Simulation summary

Q: What does OFR2 give for Sc<sub>2</sub>SiGe (Amm2)?
A: The unit cell volume (8 atoms) is 146.4 Å³ and the volume per atom is 18.30 Å³.